Simulation summary

| formula | symmetry | theory | remark | magnetic moment [μB per formula unit] |
|---|---|---|---|---|
| ZrVN<sub>2</sub> | P4/mmm | DFT (LDA) | - | 0.00 |
| arsenopyrite-type RuSbTe | P21/c | r2SCAN+rVV10 | - | 0.00 |
| CaCdO<sub>2</sub> | I4<sub>1</sub>/amd | DFT-r2SCAN | - | 0.00 |
| Pt2CrO6 | Pmn21 | r2SCAN+U | - | 2.00 |
| RbInH4 | I41/a | r2SCAN+rVV10 | - | 0.00 |
| ScHf<sub>4</sub>Ir<sub>3</sub>Pt<sub>2</sub>Sn<sub>2</sub>Bi<sub>2</sub>Te | Imm2 | DFT-r2SCAN | - | 0.00 |
| Hf<sub>6</sub>Fe<sub>2</sub>CoN<sub>6</sub> | Fmmm | DFT-PBEsol | another spin order may be lower | 1.66 |
| Te<sub>3</sub>S<sub>2</sub>O<sub>15</sub> | P-1 | r2SCAN+D4 | - | 0.00 |
| NiPt<sub>4</sub> | C2/m | DFT-r2SCAN | - | 0.00 |
| CoPt | P2<sub>1</sub>/m | DFT-PBEsol | another spin order may be lower | 2.29 |
| CuWO<sub>4</sub> (copper(II) tungstate) | P2<sub>1</sub>/c | r2SCAN+U | - | 0.00 |
| Pt<sub>6</sub>Cu<sub>2</sub>B | Fm-3m | DFT-r2SCAN | - | 0.00 |